Simulation summary

RhCo [P4mm], (110) slab, 3.7 Å slab
functional: PBEsol+DMFT
electronic heat capacity coefficient γ: 60.60 mJ/(mol K²)

IrMoO5 [Pmma]
functional: PBEsol+DMFT
electronic heat capacity coefficient γ: 5.677 mJ/(mol K²)

VMo3S7Se [Cm], in the TaMo3S7Se lattice
functional: PBEsol+DMFT
electronic heat capacity coefficient γ: 8.30 mJ/(mol K²)

TiWAlC [P-3m1]
functional: PBEsol+DMFT
electronic heat capacity coefficient γ: 3.272 mJ/(mol K²)